Computed values

amorphous Si68Al21Y11 oxide was studied in r²SCAN+rVV10 (remark: a learned potential made the glass), where its Cahill-Pohl minimum thermal conductivity at 300 K equals 1.1 W/(m K), its Cahill-Pohl minimum thermal conductivity at high temperature equals 1.2 W/(m K), its longitudinal speed of sound equals 5.97 km/s and its transverse speed of sound equals 3.45 km/s.

RbSr2PuBr8 (P2/m) was studied in r²SCAN+rVV10 shifted to the HSE06 gap, where its refractive index at 589 nm (at 15° from c) equals 1.67, its refractive index at 589 nm (at 15° from a) equals 1.69 and its refractive index at 589 nm (along b) equals 1.71.

LiGa2AlTe3 (P2/c) was studied in r²SCAN+rVV10, where its shear modulus equals 19 GPa and its Young's modulus equals 49 GPa.

The (10-11) surface of Cr2Rh2C (R-3m) (9.3 Å film) was studied in r2SCAN (remark: doubtful), where its work function equals 4.5 eV.

Within r2SCAN, ScAgZnSn (Pmmm) is found to have a width of hyperbolic range of 0.00 eV and a mean interband ε2 from 800 to 2500 nm of 25.

Within r2SCAN, GdHoO2Se (P3m1) is found to have a field gradient Vzz (Gd) of -0.58 ×10²¹ V/m², a field gradient's asymmetry (Gd) of 0.02, a quadrupole coupling size (Gd) of 17.7 MHz, a highest NQR line (Gd) of 8.87 MHz, a field gradient Vzz (Se) of 6.07 ×10²¹ V/m² and a field gradient's asymmetry (Se) of 0.00.

Within r²SCAN+rVV10, Cd3BeSe4 (P-43m) is found to have an elastic constant (C11) of 76.6 GPa, an elastic constant (C12) of 51.0 GPa and an elastic constant (C44) of 27.5 GPa.

Sr2Mg2Sb3 (C2/m) was studied in HSE06, where its calculated least direct gap equals 0.88 eV, its calculated band gap with spin-orbit coupling equals 0.75 eV and its calculated least direct gap with spin-orbit coupling equals 0.83 eV.

Pt6InAs (P4/mmm) was studied in r2SCAN, where its electrons per atom (filled shells, Pt 5d) equals 9.0, its band centre from the Fermi level (filled shells, Pt 5d) equals -3.45 eV, its electrons per atom (filled shells, In 5s) equals 1.2, its band centre from the Fermi level (filled shells, In 5s) equals -6.82 eV, its electrons per atom (filled shells, In 5p) equals 2.0 and its band centre from the Fermi level (filled shells, In 5p) equals -5.16 eV.

kotulskite (PdTe) (P63/mmc) (wavelength: 800, thickness: 10) was studied in PBEsol, where its least plasma energy over polarisations equals 5.40 eV, its ratio of the second-greatest to the greatest of the three principal plasma energies equals 0.78, its reflectance at 800 nm equals 75 %, its plasmonic quality −ε1/ε2 at 800 nm equals 0.99, its lightness L* equals 90 and its redness a* equals -7.

Within r²SCAN+rVV10, CaY2Se2S2 (P2/m) is found to have a bulk modulus of 50 GPa.

Within HSE06, tetragonal RbCrF3 perovskite is found to have a calculated least direct gap of 4.00 eV.

Within r²SCAN+rVV10, Hg3SeF4 (Cc) is found to have a formation energy of -1.3 eV per atom.

Within PBEsol, the (110) surface of Ir3Ni (P4/mmm) (5.7 Å film) is found to have a density of states within about 0.2 eV of the Fermi level of 1.328 states/eV per atom.

A N-on-Sb substitution in half-Heusler ZrRhSb (in the growth that favours it most) was studied in r²SCAN with HSE06 band edges, where its formation energy with Fermi level in mid gap equals 5.72 eV.

Within r2SCAN, Se substituting for P (next to 3 Hf and 3 Zr) in HfZr3Sb2P2 (P3m1) (1 in 8) is found to have a lattice constant a of 3.854 Å, a lattice constant c of 13.22 Å, a mean distance from the doped site to its 6 nearest neighbours of 2.700 Å and a change in volume per atom of 0.688 %.

RbNaPuCl6 (P-31c) was studied in r²SCAN+rVV10, where its site moments (Pu) equals 3.85 μB.

A P-on-N substitution adjacent to a Cd-on-Ga substitution in wurtzite GaN (P63mc) was studied in HSE06 (remark: Cd_Ga–P_N(+5) can rearrange into a lower defect; Cd_Ga–P_N(+5) may not be converged; Cd_Ga–P_N can rearrange into a lower defect), where its binding energy (positive if they attract) (Fermi level at the valence band's top) equals 3.06 eV.

Within r²SCAN+rVV10, Cmc21 WP2(021) on P42/mnm MgH2(110) is found to have a shortest distance across of 1.42 Å and an interface dipole of 1.76 eV.

Within r²SCAN+rVV10, C18H10Cl2O2S2 (P-1) is found to have a hole mass (at 19° from the normal to the bc plane) of 6.4 m_e and a hole mass (at 9° from [1−1−1]) of 19 m_e.

Within r2SCAN, Lu(SeO3)Cl (Pnma) (at 300 K) is found to have a lattice thermal conductivity within one 100 nm grain (a) of 0.98 W/(m K), a lattice thermal conductivity within one 100 nm grain (b) of 3.1 W/(m K) and a lattice thermal conductivity within one 100 nm grain (c) of 1.7 W/(m K).

Within r²SCAN+rVV10, Na2BaPuCl8 (P2/m) is found to have a sizes of spin moments (with spin-orbit coupling, Pu) of 3.79 μB and a net spin moment (with spin-orbit coupling) of 3.85 μB per formula unit.

A Tm-on-Y substitution in orthorhombic perovskite YScO3 (in the growth that favours it most) was studied in r²SCAN with HSE06 band edges (remark: further charges may be stable), where its formation energy with Fermi level at valence band top (charge 0) equals 0.20 eV.

Sr4PdIr2O9 (P1) was studied in r2SCAN, where its volume equals 14 Å³ per atom.